Calculated properties

Within MACE-MPA-0 (machine-learned potential), cadmium zinc oxide (CdZn₇O₈) in Amm2 is found to have a unit cell volume of 413.1 Å³ and a number of formula units Z of 2. Within r²SCANh, calcium magnesium sulfide (Ca₄MgS₅) in I4/mmm is found to have a unit cell volume of 442.2 Å³ and a number of atoms in the cell of 20. Cu2ZrS3 in C2/m was studied in PET-OMAD-S (machine-learned potential), where its unit cell volume equals 433.7 Å³ and its number of formula units Z equals 4. Tm₂O₂S in P3̄m1 was studied in HSE06 hybrid DFT, where its unit cell volume (Z = 1) equals 77.55 Å³. Within vdW-DF-C09, Cu₂STe in R3m is found to have a unit cell volume (hexagonal axes) of 498.1 Å³ and a number of atoms in the cell of 24. Within DFT (PBEsol), Ga₃BAs₃Sb in Cm is found to have a unit cell volume of 348.3 Å³ and a number of formula units Z of 2. Within HSE06 hybrid DFT, Pb₅STeSe₃ in Imm2 is found to have a unit cell volume of 597.4 Å³ and a number of formula units Z of 2. VNiGa2 in P4/mmm was studied in r2SCAN meta-GGA, where its unit cell volume (4 atoms) equals 51.29 Å³.